First-principles data

compound; space group; method; power conversion efficiency under 520 nm laser illumination [%]; PV cell fill factor under monochromatic laser light at 520 nm [%]; Jsc/Pin (520 nm laser) [mA/W]; Voc under 520 nm laser irradiation [V]
orthorhombic Ag₂GeS₃; Cmc2₁, #36; a photovoltaic cell's simulation (drift-diffusion, with HSE06's gap and AMSET on r2SCAN's bands); 41.6; 85; 400; 1.22